First-principles data

Zr7N8 (space group P-1)
functional: DFT (r2SCAN)
unscreened Drude plasma energy: 4.50 eV
unscreened plasma energy (minimum over polarisation directions): 3.67 eV
lowest plasmon frequency: 2.36 eV
width of the transparency window above the plasmon: 0.00 eV
negative of the ratio of the real to the imaginary part of the permittivity at 633 nm: 1.2
fraction of incident sunlight absorbed by an opaque specimen: 43 %

Y$_{6}$NSe$_{3}$S$_{2}$ (space group C2/m, No. 12)
functional: DFT (r2SCAN)
unscreened Drude plasma energy: 3.25 eV
unscreened plasma energy (minimum over polarisation directions): 2.34 eV
lowest plasmon frequency: 16.82 eV
negative of the ratio of the real to the imaginary part of the permittivity at 633 nm: 0.56
fraction of incident sunlight absorbed by an opaque specimen: 47 %
visible light transmittance of a 10 nm film: 58 %

BaRhIn (space group P2$_{1}$3, No. 198)
functional: DFT (r2SCAN)
unscreened Drude plasma energy: 1.98 eV
lowest plasmon frequency: 9.77 eV
negative of the ratio of the real to the imaginary part of the permittivity at 633 nm: 0.23
fraction of incident sunlight absorbed by an opaque specimen: 46 %
visible light transmittance of a 10 nm film: 33 %
avg. Im ε$_{inter}$ for λ from 800 to 2500 nm: 27

NbNiP (space group Pnma, No. 62)
functional: DFT (r2SCAN)
unscreened Drude plasma energy: 2.29 eV
unscreened plasma energy (minimum over polarisation directions): 2.14 eV
lowest plasmon frequency: 22.70 eV
fraction of incident sunlight absorbed by an opaque specimen: 46 %
visible light transmittance of a 10 nm film: 23 %
hyperbolic spectral bandwidth Δ(ħω): 0.00 eV

Ca2InBi2 (space group P63/mmc)
functional: r2SCAN+rVV10
unscreened Drude plasma energy: 3.75 eV
unscreened plasma energy (minimum over polarisation directions): 3.46 eV
lowest plasmon frequency: 12.19 eV
negative of the ratio of the real to the imaginary part of the permittivity at 633 nm: 0.11
fraction of incident sunlight absorbed by an opaque specimen: 50 %
visible light transmittance of a 10 nm film: 32 %

L11 PtAg
functional: DFT (r2SCAN)
unscreened Drude plasma energy: 7.14 eV
unscreened plasma energy (minimum over polarisation directions): 5.54 eV
lowest plasmon frequency: 23.57 eV
negative of the ratio of the real to the imaginary part of the permittivity at 633 nm: 0.59
fraction of incident sunlight absorbed by an opaque specimen: 31 %
visible light transmittance of a 10 nm film: 31 %

B₂Ca₂Rh₅Zn (space group P4/mbm, tetragonal)
functional: DFT (r2SCAN)
unscreened Drude plasma energy: 4.17 eV
unscreened plasma energy (minimum over polarisation directions): 3.05 eV
lowest plasmon frequency: 13.10 eV
negative of the ratio of the real to the imaginary part of the permittivity at 633 nm: 0.11
fraction of incident sunlight absorbed by an opaque specimen: 43 %
visible light transmittance of a 10 nm film: 32 %

WPd$_{2}$Cu (space group P4/mmm, No. 123)
functional: DFT (r2SCAN)
unscreened Drude plasma energy: 6.02 eV
unscreened plasma energy (minimum over polarisation directions): 5.58 eV
lowest plasmon frequency: 22.70 eV
negative of the ratio of the real to the imaginary part of the permittivity at 633 nm: 0.03
fraction of incident sunlight absorbed by an opaque specimen: 35 %
visible light transmittance of a 10 nm film: 17 %

ScMg$_{4}$ (space group I4/m, No. 87)
functional: DFT (r2SCAN)
unscreened Drude plasma energy: 4.63 eV
lowest plasmon frequency: 11.18 eV
negative of the ratio of the real to the imaginary part of the permittivity at 633 nm: 0.38
fraction of incident sunlight absorbed by an opaque specimen: 30 %
visible light transmittance of a 10 nm film: 23 %
hyperbolic spectral bandwidth Δ(ħω): 0.00 eV

CaBe$_{13}$ (space group Fm$\bar{3}$c, No. 226)
functional: DFT (r2SCAN)
unscreened Drude plasma energy: 3.07 eV
lowest plasmon frequency: 16.96 eV
negative of the ratio of the real to the imaginary part of the permittivity at 633 nm: 0.00
fraction of incident sunlight absorbed by an opaque specimen: 45 %
visible light transmittance of a 10 nm film: 21 %
avg. Im ε$_{inter}$ for λ from 800 to 2500 nm: 27

La5Co2Al3 (space group Cmcm)
functional: DFT (r2SCAN)
unscreened Drude plasma energy: 1.80 eV
unscreened plasma energy (minimum over polarisation directions): 1.61 eV
lowest plasmon frequency: 11.99 eV
negative of the ratio of the real to the imaginary part of the permittivity at 633 nm: 0.13
fraction of incident sunlight absorbed by an opaque specimen: 41 %
visible light transmittance of a 10 nm film: 22 %

Y5Ga3 (space group P4/ncc)
functional: DFT (r2SCAN)
unscreened Drude plasma energy: 1.66 eV
unscreened plasma energy (minimum over polarisation directions): 1.47 eV
lowest plasmon frequency: 13.34 eV
negative of the ratio of the real to the imaginary part of the permittivity at 633 nm: 0.58
fraction of incident sunlight absorbed by an opaque specimen: 45 %
visible light transmittance of a 10 nm film: 44 %

Na6PtGe2 (space group R-3m)
functional: DFT (r2SCAN)
unscreened Drude plasma energy: 2.28 eV
unscreened plasma energy (minimum over polarisation directions): 1.35 eV
lowest plasmon frequency: 7.58 eV
negative of the ratio of the real to the imaginary part of the permittivity at 633 nm: 0.75
fraction of incident sunlight absorbed by an opaque specimen: 58 %
visible light transmittance of a 10 nm film: 68 %

NbVGeC (space group P-3m1)
functional: DFT (r2SCAN)
unscreened Drude plasma energy: 4.33 eV
unscreened plasma energy (minimum over polarisation directions): 3.81 eV
lowest plasmon frequency: 21.50 eV
negative of the ratio of the real to the imaginary part of the permittivity at 633 nm: 0.03
fraction of incident sunlight absorbed by an opaque specimen: 42 %
visible light transmittance of a 10 nm film: 27 %

Ca6GaAl (space group I4/mmm)
functional: DFT (r2SCAN)
unscreened Drude plasma energy: 4.10 eV
unscreened plasma energy (minimum over polarisation directions): 3.86 eV
lowest plasmon frequency: 10.13 eV
negative of the ratio of the real to the imaginary part of the permittivity at 633 nm: 1.6
fraction of incident sunlight absorbed by an opaque specimen: 30 %
visible light transmittance of a 10 nm film: 58 %

Hf3Rh2Au3 (space group P-62m)
functional: DFT (r2SCAN)
unscreened Drude plasma energy: 3.54 eV
unscreened plasma energy (minimum over polarisation directions): 3.04 eV
lowest plasmon frequency: 12.66 eV
negative of the ratio of the real to the imaginary part of the permittivity at 633 nm: 0.08
fraction of incident sunlight absorbed by an opaque specimen: 43 %
visible light transmittance of a 10 nm film: 32 %

MgCuAg (space group P4/nmm)
functional: DFT (r2SCAN)
unscreened Drude plasma energy: 7.92 eV
unscreened plasma energy (minimum over polarisation directions): 7.77 eV
lowest plasmon frequency: 9.55 eV
negative of the ratio of the real to the imaginary part of the permittivity at 633 nm: 3.4
fraction of incident sunlight absorbed by an opaque specimen: 17 %
visible light transmittance of a 10 nm film: 46 %

CaScNi$_{2}$P$_{2}$ (space group P$\bar{3}$m1, No. 164)
functional: DFT (r2SCAN)
unscreened Drude plasma energy: 3.79 eV
unscreened plasma energy (minimum over polarisation directions): 0.60 eV
lowest plasmon frequency: 16.64 eV
fraction of incident sunlight absorbed by an opaque specimen: 49 %
visible light transmittance of a 10 nm film: 38 %
hyperbolic spectral bandwidth Δ(ħω): 0.15 eV

Pd9Zn2Bi (space group P4/mmm)
functional: DFT (r2SCAN)
unscreened Drude plasma energy: 3.72 eV
unscreened plasma energy (minimum over polarisation directions): 3.54 eV
negative of the ratio of the real to the imaginary part of the permittivity at 633 nm: 0.33
fraction of incident sunlight absorbed by an opaque specimen: 35 %
visible light transmittance of a 10 nm film: 18 %
hyperbolic spectral bandwidth Δ(ħω): 0.00 eV

Ti$_{2}$RuPt (space group P4/mmm, No. 123)
functional: DFT (r2SCAN)
unscreened Drude plasma energy: 4.90 eV
unscreened plasma energy (minimum over polarisation directions): 4.74 eV
lowest plasmon frequency: 12.01 eV
fraction of incident sunlight absorbed by an opaque specimen: 44 %
visible light transmittance of a 10 nm film: 22 %
hyperbolic spectral bandwidth Δ(ħω): 0.00 eV

BaRh2GaP (space group I4mm)
functional: DFT (r2SCAN)
unscreened Drude plasma energy: 3.01 eV
unscreened plasma energy (minimum over polarisation directions): 2.59 eV
lowest plasmon frequency: 11.17 eV
fraction of incident sunlight absorbed by an opaque specimen: 51 %
visible light transmittance of a 10 nm film: 33 %
hyperbolic spectral bandwidth Δ(ħω): 0.00 eV

LaNiAgSn2 (space group P4/nmm)
functional: DFT (r2SCAN)
unscreened Drude plasma energy: 4.48 eV
unscreened plasma energy (minimum over polarisation directions): 3.60 eV
lowest plasmon frequency: 12.88 eV
fraction of incident sunlight absorbed by an opaque specimen: 46 %
visible light transmittance of a 10 nm film: 31 %
hyperbolic spectral bandwidth Δ(ħω): 0.00 eV

CaRh$_{4}$As$_{12}$ (space group Im$\bar{3}$, No. 204)
functional: DFT (r2SCAN)
unscreened Drude plasma energy: 2.04 eV
lowest plasmon frequency: 18.78 eV
fraction of incident sunlight absorbed by an opaque specimen: 54 %
visible light transmittance of a 10 nm film: 18 %
avg. Im ε$_{inter}$ for λ from 800 to 2500 nm: 12

Bi (elemental bismuth) (space group Cmcm, No. 63)
functional: r2SCAN+rVV10
unscreened Drude plasma energy: 6.93 eV
unscreened plasma energy (minimum over polarisation directions): 3.00 eV
lowest plasmon frequency: 13.95 eV
negative of the ratio of the real to the imaginary part of the permittivity at 633 nm: 1.5
fraction of incident sunlight absorbed by an opaque specimen: 20 %

Rh6In3Sn2B2 (space group P-62m)
functional: DFT (r2SCAN)
unscreened Drude plasma energy: 3.52 eV
unscreened plasma energy (minimum over polarisation directions): 3.15 eV
lowest plasmon frequency: 13.34 eV
negative of the ratio of the real to the imaginary part of the permittivity at 633 nm: 0.07
fraction of incident sunlight absorbed by an opaque specimen: 44 %
visible light transmittance of a 10 nm film: 31 %

La4PS3 (space group I4/mmm)
functional: r2SCAN+rVV10
unscreened Drude plasma energy: 4.97 eV
unscreened plasma energy (minimum over polarisation directions): 4.69 eV
lowest plasmon frequency: 1.92 eV
width of the transparency window above the plasmon: 0.00 eV
fraction of incident sunlight absorbed by an opaque specimen: 47 %
visible light transmittance of a 10 nm film: 79 %

Y4Mg3Cu2 (space group C2/m)
functional: DFT (r2SCAN)
unscreened Drude plasma energy: 2.34 eV
unscreened plasma energy (minimum over polarisation directions): 2.07 eV
lowest plasmon frequency: 11.76 eV
negative of the ratio of the real to the imaginary part of the permittivity at 633 nm: 0.29
fraction of incident sunlight absorbed by an opaque specimen: 42 %
visible light transmittance of a 10 nm film: 32 %

ordered Ba$_{0.5}$Ca$_{0.5}$Ga (space group Pnma, No. 62)
functional: DFT (r2SCAN)
unscreened Drude plasma energy: 1.27 eV
unscreened plasma energy (minimum over polarisation directions): 1.08 eV
lowest plasmon frequency: 10.56 eV
fraction of incident sunlight absorbed by an opaque specimen: 51 %
visible light transmittance of a 10 nm film: 27 %
hyperbolic spectral bandwidth Δ(ħω): 0.00 eV

NiRh$_{3}$ (space group I4/mmm, No. 139)
functional: DFT (r2SCAN)
unscreened Drude plasma energy: 6.38 eV
unscreened plasma energy (minimum over polarisation directions): 5.63 eV
lowest plasmon frequency: 8.91 eV
negative of the ratio of the real to the imaginary part of the permittivity at 633 nm: 1.0
fraction of incident sunlight absorbed by an opaque specimen: 20 %
visible light transmittance of a 10 nm film: 11 %

Ag$_{6}$ZnGa$_{8}$ (space group R$\bar{3}$, No. 148)
functional: DFT (r2SCAN)
unscreened Drude plasma energy: 5.47 eV
unscreened plasma energy (minimum over polarisation directions): 4.49 eV
lowest plasmon frequency: 11.51 eV
negative of the ratio of the real to the imaginary part of the permittivity at 633 nm: 0.81
fraction of incident sunlight absorbed by an opaque specimen: 23 %
visible light transmittance of a 10 nm film: 15 %

Y$_{2}$RhPtAl$_{4}$ (space group Amm2, No. 38)
functional: DFT (r2SCAN)
unscreened Drude plasma energy: 3.93 eV
unscreened plasma energy (minimum over polarisation directions): 3.18 eV
lowest plasmon frequency: 15.22 eV
negative of the ratio of the real to the imaginary part of the permittivity at 633 nm: 0.15
fraction of incident sunlight absorbed by an opaque specimen: 44 %
visible light transmittance of a 10 nm film: 27 %

YbNi$_{4}$Tl (space group F$\bar{4}$3m, No. 216)
functional: DFT (r2SCAN)
unscreened Drude plasma energy: 3.10 eV
lowest plasmon frequency: 9.63 eV
negative of the ratio of the real to the imaginary part of the permittivity at 633 nm: 0.65
fraction of incident sunlight absorbed by an opaque specimen: 39 %
visible light transmittance of a 10 nm film: 35 %
avg. Im ε$_{inter}$ for λ from 800 to 2500 nm: 53